First-principles data

1. hexagonal In6Au4Rb (P-6m2): r2SCAN meta-GGA (remark: metallic, and in good metals electrons carry most of the heat) ratio of bulk modulus to shear modulus 2.73, speed of longitudinal sound waves 3.08 km s⁻¹, transverse wave speed cT 1.53 km s⁻¹, Debye sound velocity vD 1.71 km s⁻¹, TD 178 K, amorphous limit of the lattice thermal conductivity 0.41 W/mK
2. rhombohedral KAsF6 (R-3), +3% uniaxial strain parallel to [0001]: DD-PBE0 calculated band-gap energy 12.44 eV
3. trigonal Ta4Hf4Ba3O21 (P3c1): HSE06 hybrid DFT calculated direct band gap 4.78 eV
4. Sr3Ca3PbS8 (R-3m): r2SCAN meta-GGA lowest ω_opt(Γ) (< 0 if imaginary) 70.27 cm^-1
5. Ruddlesden–Popper Ru3Sr4O10 (Cmce): r2SCAN meta-GGA calculated band-gap energy 0.00 eV
6. monoclinic Ag3Rb2Cl5 (C2/m): r2SCAN+rVV10 electron effective mass 0.46 m₀
7. LaCoCuGe2 (I-4m2): r2SCAN meta-GGA imaginary part of the interband dielectric function at 3 eV 13, imaginary part of the interband dielectric function at 5 eV 9.7
8. cubic RuFeHfSi (F-43m): r2SCAN meta-GGA electron effective mass 1.20 m₀
9. tetragonal GaNa2F5 (P4/mmm): r2SCAN meta-GGA formation energy from the elements -2.87 eV/atom
10. triclinic Al2Si2O7 (P-1): Slack's formula on r2SCAN's elastic constants κ_lat at 300 K from Slack's equation 19.7 W/mK
11. cubic In2O3, La_{In} defect, 24d site (0.28, 0, 0.25): r2SCAN with HSE06 band edges PL band width W(300 K) for electron capture by the +1 state 0.52 eV
12. triclinic AlGa2Zn6 (P-1): r2SCAN meta-GGA reflection dip wavelength λ_dip 610 nm, reflectivity at the dip 82 %